Computed values

At the r²SCAN level, LiErW<sub>2</sub>O<sub>8</sub> in P2/c shows a shear elastic modulus of 39.9 GPa, a Young's modulus of elasticity of 105 GPa, a Poisson's ratio (μ) of 0.32, a mass density of 7.75 g/cm^3, a bulk modulus under hydrostatic loading of 88.5 GPa and a universal elastic anisotropy index of 2.3.